{"compound": "zinc-blende GaSb", "space_group": "F-43m", "system": "+2.4% biaxial strain in the (111) plane", "method": "PBEsol", "energy relative to the unstrained cell [meV/atom]": 10.98, "mean in-plane stress, positive in tension [GPa]": 2.517}
{"compound": "ordered Sc2MnFeSi1.5Ge0.5", "space_group": "Pm, No. 6", "system": "-3% (010) biaxial strain", "method": "MACE-MPA-0 (machine-learned potential)", "remark": "doubtful: it relaxed to a cell whose proportions differ from the given one's by over 8%", "energy relative to the unstrained cell [meV/atom]": 10.81, "mean in-plane stress, positive in tension [GPa]": -4.109}
{"compound": "cubic CsCaBr3", "system": "uniaxial strain ∥ [001]: +0.5%", "method": "r²SCAN", "energy relative to the unstrained cell [meV/atom]": 0.104, "uniaxial stress, positive in tension [GPa]": 0.230}
{"compound": "orthorhombic GeSe", "system": "uniaxial strain ∥ [010]: +0.75%", "method": "r2SCAN+rVV10", "energy relative to the unstrained cell [meV/atom]": 0.254, "uniaxial stress, positive in tension [GPa]": 0.429}
{"compound": "NbPtAl2", "space_group": "P4/mmm, No. 123", "system": "uniaxial strain ∥ [001]: +1.5%", "method": "r²SCAN", "remark": "doubtful", "energy relative to the unstrained cell [meV/atom]": 0.276}
{"compound": "AgCuHgGeSe4", "space_group": "I-4, No. 82", "system": "+1% biaxial (100) strain at constant perpendicular cell length", "method": "N12", "energy relative to the unstrained cell [meV/atom]": 1.404, "mean in-plane stress, positive in tension [GPa]": 1.105}
{"compound": "Ga2B3N5", "space_group": "Cm, No. 8", "system": "+0.75% (010) biaxial strain", "method": "PET-MAD-S 1.6 (machine-learned potential)", "energy relative to the unstrained cell [meV/atom]": 1.875, "mean in-plane stress, positive in tension [GPa]": 5.183}
{"compound": "Sc2ZnSnO6", "space_group": "R3", "system": "-2% uniaxial strain along [0001]", "method": "rigid-ion Morse (force field)", "energy relative to the unstrained cell [meV/atom]": 3.063, "uniaxial stress, positive in tension [GPa]": -4.246}
{"compound": "ZnMoO4", "space_group": "P2/c, No. 13", "system": "-3% (100) biaxial strain", "method": "r²SCAN", "energy relative to the unstrained cell [meV/atom]": 15.52, "mean in-plane stress, positive in tension [GPa]": -7.795}
{"compound": "CdSnAsSb", "space_group": "R3m, No. 160", "system": "uniaxial strain ∥ [0001]: +1.5%", "method": "HSE12", "energy relative to the unstrained cell [meV/atom]": 1.496, "uniaxial stress, positive in tension [GPa]": 0.993}
{"compound": "cubic Hf3N4", "space_group": "I-43d", "system": "-1.5% biaxial strain in the (110) plane", "method": "PBEsol", "energy relative to the unstrained cell [meV/atom]": 7.746, "mean in-plane stress, positive in tension [GPa]": -8.113}
{"compound": "La7YO12", "space_group": "Pm, No. 6", "system": "+1.6% biaxial (001) strain at constant perpendicular cell length", "method": "PET-OMat-S (machine-learned potential)", "energy relative to the unstrained cell [meV/atom]": 5.141, "mean in-plane stress, positive in tension [GPa]": 3.089}